Calculated properties

Calculations on Al$_7$Cu$_2$Co$_5$ in P4/mmm, #123 with BEEF-vdW yield a N(E) within ~0.4 eV of E$_F$ of 0.419 states/eV per atom.